Computed values

Within DFT (PBEsol), Pt₅Co in P4/mmm is found to have a plasma frequency of the majority-spin carriers of 5.0 eV, a density of states at the Fermi energy in the majority spin channel of 0.75 per eV per atom, an electron-phonon coupling strength in the majority-spin channel of 0.41, a transport EPC parameter in the majority spin channel of 0.45, an ωp for minority-spin electrons of 4.6 eV and a minority-spin density of states at the Fermi level of 0.74 per eV per atom. Within DFT (r2SCAN), In₅RhLa in P4/mmm is found to have a plasma frequency ωp of 4.7 eV, a Fermi-surface rms of the electron group velocity of 0.81 ×10⁶ m/s, a N_↑(EF) + N_↓(EF) of 0.32 per eV per atom, a λep of 0.26, a transport e-ph coupling strength (λtr) of 0.27 and a median phonon energy weighted by α_tr²F(ω)/ω of 12 meV. AgBa in Pnma was studied in DFT (r2SCAN), where its plasma frequency ωp equals 2.6 eV, its Fermi-surface rms of the electron group velocity equals 0.37 ×10⁶ m/s, its N_↑(EF) + N_↓(EF) equals 0.67 per eV per atom, its λep equals 0.30, its transport e-ph coupling strength (λtr) equals 0.29 and its median phonon energy weighted by α_tr²F(ω)/ω equals 7.0 meV. Within DFT (r2SCAN), Al₃Pd₂La in P6/mmm is found to have a plasma frequency along the a axis of 5.8 eV and a Drude plasma energy ħω_p in the c direction of 5.1 eV. Zn₂Rh₄MgGe in P4/mmm was studied in DFT (r2SCAN), where its plasma frequency ωp equals 5.7 eV, its Fermi-surface rms of the electron group velocity equals 0.77 ×10⁶ m/s, its N_↑(EF) + N_↓(EF) equals 0.28 per eV per atom, its λep equals 0.12, its transport e-ph coupling strength (λtr) equals 0.13 and its median phonon energy weighted by α_tr²F(ω)/ω equals 17 meV. PdAsSe in P2₁3 was studied in DFT (r2SCAN), where its plasma frequency ωp equals 3.6 eV, its Fermi-surface rms of the electron group velocity equals 0.39 ×10⁶ m/s, its ω_log equals 16 meV, its root-mean-square phonon energy ħω_2 weighted by electron–phonon coupling equals 19 meV, its product λ⟨ω²⟩ of electron-phonon coupling strength and mean-square phonon energy equals 170 meV² and its λ-weighted median phonon energy equals 17 meV. GaRh₂La₂ in Cmce was studied in DFT (r2SCAN), where its plasma frequency ωp equals 3.2 eV, its Fermi-surface rms of the electron group velocity equals 0.32 ×10⁶ m/s, its ω_log equals 6.6 meV, its root-mean-square phonon energy ħω_2 weighted by electron–phonon coupling equals 9.0 meV, its product λ⟨ω²⟩ of electron-phonon coupling strength and mean-square phonon energy equals 120 meV² and its λ-weighted median phonon energy equals 7.0 meV. Within DFT (r2SCAN), D024 Pd₃Zr is found to have a plasma frequency ωp of 2.9 eV, a Fermi-surface rms of the electron group velocity of 0.51 ×10⁶ m/s, an ω_log of 17 meV, a root-mean-square phonon energy ħω_2 weighted by electron–phonon coupling of 18 meV, a product λ⟨ω²⟩ of electron-phonon coupling strength and mean-square phonon energy of 39 meV² and a λ-weighted median phonon energy of 18 meV. Dy3Ni6Al2 in Im-3m was studied in DFT (r2SCAN), where its plasma frequency ωp equals 2.2 eV, its Fermi-surface rms of the electron group velocity equals 0.23 ×10⁶ m/s, its N_↑(EF) + N_↓(EF) equals 0.54 per eV per atom, its λep equals 0.33, its transport e-ph coupling strength (λtr) equals 0.30 and its median phonon energy weighted by α_tr²F(ω)/ω equals 18 meV. RuZrSb in F-43m was studied in PBEsol + spin-orbit coupling, where its plasma frequency ωp equals 4.0 eV, its Fermi-surface rms of the electron group velocity equals 0.30 ×10⁶ m/s, its ω_log equals 15 meV, its root-mean-square phonon energy ħω_2 weighted by electron–phonon coupling equals 17 meV, its product λ⟨ω²⟩ of electron-phonon coupling strength and mean-square phonon energy equals 240 meV² and its λ-weighted median phonon energy equals 18 meV. Within DFT (r2SCAN), chromium tetraboride in Pnnm is found to have a plasma frequency ωp of 2.2 eV, a Fermi-surface rms of the electron group velocity of 0.43 ×10⁶ m/s, a N_↑(EF) + N_↓(EF) of 0.07 per eV per atom, a λep of 0.10, a transport e-ph coupling strength (λtr) of 0.11 and a median phonon energy weighted by α_tr²F(ω)/ω of 55 meV. Within DFT (r2SCAN), B19 IrMo is found to have a plasma frequency ωp of 7.0 eV, a Fermi-surface rms of the electron group velocity of 0.65 ×10⁶ m/s, a N_↑(EF) + N_↓(EF) of 0.65 per eV per atom, a λep of 0.54, a transport e-ph coupling strength (λtr) of 0.53 and a median phonon energy weighted by α_tr²F(ω)/ω of 22 meV. Within DFT (r2SCAN), VWMo6 in P4/mmm is found to have a plasma frequency ωp of 7.0 eV, a Fermi-surface rms of the electron group velocity of 0.76 ×10⁶ m/s, an ω_log of 24 meV, a root-mean-square phonon energy ħω_2 weighted by electron–phonon coupling of 26 meV, a product λ⟨ω²⟩ of electron-phonon coupling strength and mean-square phonon energy of 200 meV² and a λ-weighted median phonon energy of 25 meV. Ag₂PdMg₃ in P4/mmm was studied in DFT (r2SCAN), where its plasma frequency along the a axis equals 8.2 eV and its Drude plasma energy ħω_p in the c direction equals 7.3 eV. Within DFT (r2SCAN), AuCu3-type Sn₃Pr is found to have a plasma frequency ωp of 7.3 eV, a Fermi-surface rms of the electron group velocity of 1.00 ×10⁶ m/s, an ω_log of 7.1 meV, a root-mean-square phonon energy ħω_2 weighted by electron–phonon coupling of 8.6 meV, a product λ⟨ω²⟩ of electron-phonon coupling strength and mean-square phonon energy of 95 meV² and a λ-weighted median phonon energy of 6.5 meV. Within DFT (r2SCAN), RhZr in Pnma is found to have a plasma frequency ωp of 3.1 eV, a Fermi-surface rms of the electron group velocity of 0.43 ×10⁶ m/s, a N_↑(EF) + N_↓(EF) of 0.37 per eV per atom, a λep of 0.27, a transport e-ph coupling strength (λtr) of 0.26 and a median phonon energy weighted by α_tr²F(ω)/ω of 15 meV.